Simulation summary

## α-calcium fluoride, complex formed by an O-on-F substitution and a Na-on-Ca substitution
r²SCAN results
E_bind (positive if bound) for Na(Ca)′ + O(F)× -> (Na(Ca)–O(F))′: 0.09 eV
E_bind (positive if bound) for Na(Ca)′ + O(F)′ -> (Na(Ca)–O(F))′′: -0.94 eV